DFT results

- Ca-Y-Rh-Ga compound CaYRhGa in Amm2: r2SCAN meta-GGA Drude plasma energy ħΩ_p 3.62 eV, √⟨v_F²⟩ 4.24 ×10⁵ m/s, electrical resistivity times electron MFP 16.6 ×10⁻¹⁶ Ω m², lowest Drude plasma frequency 3.30 eV, ωp,max 3.80 eV, figure of merit ρλ along the optimal transport axis 15.3 ×10⁻¹⁶ Ω m²